Computed values

With r2SCAN meta-GGA, we obtain for Ti2CoAl8 in P4/mmm a cell volume V of 167.5 Å³, a number of formula units Z of 1 and a volume per atom of 15.23 Å³.
With DFT (PBEsol), we obtain for cubic perovskite AgNiF3 in Pm-3m a unit-cell volume of 59.97 Å³ and a number of formula units Z of 1.
Calculations on Rh2Sb in Fm-3m with r2SCAN meta-GGA yield a volume of the conventional unit cell of 215.4 Å³ and a number of formula units Z of 4.
Calculations on Pd4S in P-42_1c with HSE06 hybrid DFT yield a cell volume of 148.1 Å³ and a number of atoms in the cell of 10.
With r2SCAN+U, we obtain for UWO6 in P2_1 a unit-cell volume (Z = 2) of 253.1 Å³.
With r2SCAN meta-GGA, we obtain for Ge6SSe3Te2 in C2/m a unit cell volume of 560.1 Å³ and a number of atoms in the cell of 24.
Calculations on Co2Os in C2/c with DFT (PBEsol) yield a volume of the conventional unit cell of 135.0 Å³, a number of formula units Z of 4 and a volume per atom of 11.25 Å³.
Calculations on thenardite-type Cd2SiO4 with r2SCAN+rVV10 yield a unit cell volume of 692.2 Å³ and a number of formula units Z of 8.